DFT results

compound  space group  theory  result
Rb2CoF6  Fm-3m  r²SCAN+rVV10  unit-cell volume 585.4 Å³; number of atoms in the cell 36
Mn4O3(AsO4)2  P-1  r²SCAN+U+rVV10  unit cell volume 189.7 Å³; number of atoms in the cell 17
HfZrS  Imm2  PET-OMat-S (machine-learned potential)  unit cell volume (Z = 8) 477.9 Å³; volume per atom 19.91 Å³
PtO  P4_2/m  MACE-MPA-0 (machine-learned potential)  conventional cell volume 198.7 Å³; number of atoms in the cell 16; volume per atom 12.42 Å³